Computed values

Crystal  Space group  Method  Result
C₃H₃N₃S₃  P1̄, #2  r2SCAN+rVV10  unit cell volume (48 atoms) 636.0 Å³; volume per atom 13.25 Å³
Cu6 Ni1 Pt1  C2/m, #12  PBEsol  unit cell volume 187.4 Å³; number of formula units Z 2
C1 Ca1 O6 S1  C2, #5  HSE06  unit cell volume (Z = 2) 279.7 Å³
Sb2 W1 Zr6  P6̄2m, #189  r2SCAN+rVV10  unit cell volume 197.4 Å³; number of formula units Z 1
Co5 Pt4  I4/mmm, #139  r2SCAN  unit cell volume 234.4 Å³; number of formula units Z 2; volume per atom 13.02 Å³
copper(I) dicyanamide  Cmcm, #63  PET-OMAD-S+D3(BJ) (machine-learned potential)  unit cell volume 296.9 Å³; number of atoms in the cell 24
Ge1 Se2 Sn1  P4/mmm, #123  SCAN  unit cell volume 98.41 Å³; number of atoms in the cell 4
Cl5 Cs2 Ge1 I1  I4mm, #107  N12  unit cell volume 619.4 Å³; number of formula units Z 2
Al2 Ni1 Ru2  I4mm, #107  PET-OMat-S (machine-learned potential)  unit cell volume (Z = 2) 130.8 Å³
Au1 Cl1 Rb2  R3̄m, #166  PET-MAD-S 1.6 (machine-learned potential)  unit cell volume (hexagonal axes, 12 atoms) 463.4 Å³
Al4 O7 Si1  Pmn2₁, #31  r2SCAN  unit cell volume 314.6 Å³; number of atoms in the cell 24
C₃H₉ClSi  P2₁/m, #11  PET-MAD-S 1.6+D3(BJ) (machine-learned potential)  unit cell volume 300.7 Å³; number of atoms in the cell 28
Cu1 Mg1 O2  P6̄m2, #187  PBE  unit cell volume (Z = 1) 44.89 Å³
Ag5 F13 Hf2  P1, #1  r2SCAN+rVV10  unit cell volume 279.8 Å³; number of atoms in the cell 20
TlCa2TaO6  P21/c  r2SCAN+rVV10  unit cell volume 257.0 Å³; number of atoms in the cell 20; volume per atom 12.85 Å³
Au1 Ga1 S2  R3̄m, #166  PBEsol  unit cell volume (hexagonal axes) 237.7 Å³; number of atoms in the cell 12